DFT results

r2SCAN+rVV10 predicts that CaLa2P2 (space group P4/mbm) (remark: metallic, and in good metals electrons carry most of the heat) has a bulk over shear modulus of 1.58, a longitudinal sound speed of 5.02 km/s, a transverse sound speed of 2.94 km/s, a mean sound speed of 3.26 km/s, a Debye temperature of 328 K and a minimum lattice thermal conductivity of 0.69 W/(m K).

r²SCAN gives LaNi2Cu (space group R-3m) a bulk over shear modulus of 3.52, a longitudinal sound speed of 4.30 km/s, a transverse sound speed of 1.95 km/s, a mean sound speed of 2.20 km/s, a Debye temperature of 262 K and a minimum lattice thermal conductivity of 0.73 W/(m K).

r²SCAN gives La2(CN2)NCl (space group Cmmm) a bulk over shear modulus of 2.94, a longitudinal sound speed of 4.86 km/s, a transverse sound speed of 2.35 km/s, a mean sound speed of 2.64 km/s, a Debye temperature of 299 K and a minimum lattice thermal conductivity of 0.77 W/(m K).

r²SCAN predicts that ferroelectric KH₂PO₄ has a bulk over shear modulus of 1.73, a longitudinal sound speed of 4.68 km/s, a transverse sound speed of 2.67 km/s, a mean sound speed of 2.97 km/s, a Debye temperature of 385 K and a minimum lattice thermal conductivity of 1.1 W/(m K). Experiment gives KH2PO4 (I-42d) a longitudinal speed of sound of 5.5 km/s and a Debye temperature of 237 K (from elastic constants).

r²SCAN gives La₄MnOS₆ (space group P6₃mc) a bulk over shear modulus of 2.46, a longitudinal sound speed of 4.72 km/s, a transverse sound speed of 2.42 km/s, a mean sound speed of 2.72 km/s, a Debye temperature of 287 K and a minimum lattice thermal conductivity of 0.67 W/(m K).

r²SCAN gives RhPSe (space group Pca21) a bulk over shear modulus of 1.53, a longitudinal sound speed of 6.37 km/s, a transverse sound speed of 3.77 km/s, a mean sound speed of 4.17 km/s, a Debye temperature of 488 K and a minimum lattice thermal conductivity of 1.2 W/(m K).

r²SCAN predicts that PtCu₅Au₂ (space group I4/mmm) (remark: metallic, and in good metals electrons carry most of the heat) has a bulk over shear modulus of 3.32, a longitudinal sound speed of 4.17 km/s, a transverse sound speed of 1.93 km/s, a mean sound speed of 2.17 km/s, a Debye temperature of 272 K and a minimum lattice thermal conductivity of 0.79 W/(m K).

r²SCAN gives LaWBO₆ (space group P2₁) a bulk over shear modulus of 2.85, a longitudinal sound speed of 5.18 km/s, a transverse sound speed of 2.53 km/s, a mean sound speed of 2.84 km/s, a Debye temperature of 362 K and a minimum lattice thermal conductivity of 1.0 W/(m K).

r2SCAN+U gives CaV2(P2O7)2 (space group P-1) a bulk over shear modulus of 1.67, a longitudinal sound speed of 6.74 km/s, a transverse sound speed of 3.89 km/s, a mean sound speed of 4.32 km/s, a Debye temperature of 561 K and a minimum lattice thermal conductivity of 1.5 W/(m K).

r2SCAN+rVV10 gives Na(H3PO4)(HSO4) (space group P21) a bulk over shear modulus of 2.01, a longitudinal sound speed of 4.57 km/s, a transverse sound speed of 2.50 km/s, a mean sound speed of 2.79 km/s, a Debye temperature of 382 K and a minimum lattice thermal conductivity of 1.1 W/(m K).

r2SCAN+rVV10 predicts that SrSn3Br8 (space group R-3m) has a bulk over shear modulus of 2.32, a longitudinal sound speed of 2.48 km/s, a transverse sound speed of 1.30 km/s, a mean sound speed of 1.45 km/s, a Debye temperature of 133 K and a minimum lattice thermal conductivity of 0.27 W/(m K).

r²SCAN gives Ba2MgPd3As4 (space group P-4m2) (remark: metallic, and in good metals electrons carry most of the heat) a bulk over shear modulus of 2.08, a longitudinal sound speed of 4.24 km/s, a transverse sound speed of 2.29 km/s, a mean sound speed of 2.56 km/s, a Debye temperature of 273 K and a minimum lattice thermal conductivity of 0.63 W/(m K).

r2SCAN+rVV10 gives MoTeSe (space group R3m) a bulk over shear modulus of 1.43, a longitudinal sound speed of 3.46 km/s, a transverse sound speed of 2.08 km/s, a mean sound speed of 2.30 km/s, a Debye temperature of 241 K and a minimum lattice thermal conductivity of 0.52 W/(m K).

r²SCAN gives Hf₂TiNi₃PdAs₄ (space group Pm) (remark: metallic, and in good metals electrons carry most of the heat) a bulk over shear modulus of 2.18, a longitudinal sound speed of 5.00 km/s, a transverse sound speed of 2.67 km/s, a mean sound speed of 2.98 km/s, a Debye temperature of 353 K and a minimum lattice thermal conductivity of 0.91 W/(m K).

r²SCAN predicts that Y₂CoGa₂ (space group C2/m) (remark: metallic, and in good metals electrons carry most of the heat) has a bulk over shear modulus of 1.69, a longitudinal sound speed of 4.71 km/s, a transverse sound speed of 2.71 km/s, a mean sound speed of 3.01 km/s, a Debye temperature of 326 K and a minimum lattice thermal conductivity of 0.75 W/(m K).

r2SCAN+rVV10 predicts that Ca₂AuSb (space group Fm3̄m) has a bulk over shear modulus of 1.66, a longitudinal sound speed of 3.79 km/s, a transverse sound speed of 2.19 km/s, a mean sound speed of 2.43 km/s, a Debye temperature of 245 K and a minimum lattice thermal conductivity of 0.52 W/(m K).